First-principles data

amorphous Ta0.7Y0.3O2.2 on SiGe was studied in r²SCAN (remark: a learned potential made the glass; this method failed its lab check), where its density of the dielectric equals 6.645 g/cm^3 and its electronic contribution to the insulator's dielectric constant equals 3.810.
amorphous Tb$_{0.6}$Hf$_{0.4}$O$_{1.7}$ on a GaN substrate was studied in r²SCAN (remark: a learned potential made the glass), where its density of the dielectric equals 8.409 g/cm^3 and its electronic contribution to the insulator's dielectric constant equals 3.941.
Within r²SCAN, amorphous Tb$_{2}$O$_{3}$ on a GaN substrate (remark: a learned potential made the glass) is found to have a density of the dielectric of 7.695 g/cm^3 and an electronic contribution to the insulator's dielectric constant of 3.812.
amorphous Hf$_{0.8}$Zr$_{0.2}$O$_{1.71}$N$_{0.19}$ on a GaN substrate was studied in r²SCAN (remark: a learned potential made the glass), where its density of the dielectric equals 8.223 g/cm^3 and its electronic contribution to the insulator's dielectric constant equals 4.408.
Within r²SCAN, amorphous Ta$_{0.8}$Y$_{0.2}$O$_{1.4}$N$_{0.6}$ on a GaN substrate (remark: a learned potential made the glass) is found to have a density of the dielectric of 7.466 g/cm^3 and an electronic contribution to the insulator's dielectric constant of 4.945.
Within r²SCAN, amorphous P$_{0.9}$Sc$_{0.1}$O$_{2.4}$ on a 4H-SiC substrate (remark: a learned potential made the glass) is found to have a density of the dielectric of 2.001 g/cm^3 and an electronic contribution to the insulator's dielectric constant of 2.069.
Within r²SCAN, amorphous Nb$_{2}$Ti$_{2}$O$_{9}$ on a GaN substrate (remark: a learned potential made the glass) is found to have a density of the dielectric of 3.200 g/cm^3 and an electronic contribution to the insulator's dielectric constant of 3.854.
Within r²SCAN, amorphous Si0.9Al0.1O1.95 on InAs (remark: a learned potential made the glass; this method failed its lab check) is found to have a density of the dielectric of 2.259 g/cm^3 and an electronic contribution to the insulator's dielectric constant of 2.162.